Computed values

formula; symmetry; method; result
SnO; Fm-3m; LDA; "cell volume (8 atoms) 125.3 Å³; volume per atom 15.66 Å³"
Sr2MgSbAs; Cmc21; WC; "conventional cell volume 619.7 Å³; number of formula units Z 4"
C6H18Si2Te; C2/c; HSE06+D3; unit cell volume (108 atoms) 1176 Å³
cubic NaYIrH6; F-43m, No. 216; r2SCAN; "unit-cell volume (Z = 4) 352.1 Å³; volume per atom 9.780 Å³"
Pb2MgS3; P-3m1; PBEsol; "unit cell volume (6 atoms) 137.5 Å³; volume per atom 22.92 Å³"
monoclinic ZrIBr; Cm, No. 8; r2SCAN+D3(BJ); "unit-cell volume 357.2 Å³; number of formula units Z 4"
orthorhombic Mg2V2CrO8; Cmce, No. 64; PBE+U; unit cell volume (52 atoms) 607.4 Å³
rhombohedral SnC (tin carbide); R-3m, No. 166; LDA; "volume of the conventional unit cell (hexagonal axes) 188.9 Å³; number of formula units Z 6"
tetragonal BeZnGe2As4; I-4, No. 82; r2SCAN; "cell volume V 337.9 Å³; number of atoms in the cell 16"
rhombohedral Ti2V4C5; R-3m, No. 166; r2SCAN; "volume of the unit cell (hexagonal axes, Z = 3) 325.7 Å³; volume per atom 9.870 Å³"
Hg2CdZnO4; I-42m; HSE06; "conventional cell volume 250.9 Å³; number of formula units Z 2"
tetragonal CaMgSe2; P4/mmm, No. 123; r2SCAN; unit cell volume (4 atoms) 94.25 Å³
CdHg3S3Te; R3m; N12; "unit cell volume (hexagonal axes) 667.0 Å³; number of formula units Z 3; volume per atom 27.79 Å³"
tetragonal LaPt4B4; P42/n, No. 86; PBE; "unit cell volume 252.0 Å³; number of atoms in the cell 18"
monoclinic LaCuTe2; P21/c, No. 14; r2SCAN; "conventional cell volume 453.4 Å³; number of formula units Z 4; volume per atom 28.34 Å³"
tetragonal Na3SbS4 (sodium thioantimonate); I-42m, No. 121; HSE06; "cell volume V (16 atoms) 463.0 Å³; volume per atom 28.94 Å³"
orthorhombic Li2Ba4Cd3P6; Cmcm, No. 63; r2SCAN; volume of the unit cell (Z = 4) 1513 Å³
rhombohedral TaZrC2; R3m, No. 160; PBEsol; conventional cell volume (hexagonal axes, Z = 3) 144.3 Å³
rhombohedral LaY2ScIn4; R-3m, No. 166; PET-OMAD-S (machine-learned potential); "unit cell volume (hexagonal axes) 613.7 Å³; number of formula units Z 3"
wurtzite aluminum nitride; -; PET-OMAD-S+D3(BJ) (machine-learned potential); unit cell volume (4 atoms) 41.11 Å³
Ag2Ge2RuS5; P1; r2SCAN+rVV10; unit-cell volume (80 atoms) 1569 Å³
orthorhombic Cs2CuAs; Cmcm, No. 63; HSE06; conventional cell volume (16 atoms) 567.9 Å³
diamond cubic silicon; -; LDA; "volume of the unit cell (8 atoms) 159.9 Å³; volume per atom 19.98 Å³"
monoclinic Y5Ir2O12; C2/m, No. 12; SevenNet-0 (machine-learned potential); "unit cell volume 512.3 Å³; number of atoms in the cell 38"